Simulation summary

| Crystal | Method | Energy per unit area to separate the interface into unrelaxed slabs [J/m²] | Vertical separation d$_{z}$ at the interface [angstrom] | Work function Φ of the contact [eV] | Sheet-induced vacuum level shift [eV] |
|---|---|---|---|---|---|
| GaSe monolayer on a VS$_{2}$ electrode | r2SCAN+rVV10 | 0.261 | 3.38 | 5.68 | -0.335 |
| MoSSe monolayer (S side down) on a TiS$_{2}$ electrode | r2SCAN+rVV10 | 0.282 | 3.28 | 5.99 | -0.901 |